phonons alone in PBEsol, at 300 K run on tetragonal YCo2Si2 (space group I4/mmm, No. 139) finished: electron λ_mfp(300 K) = 11.0 nm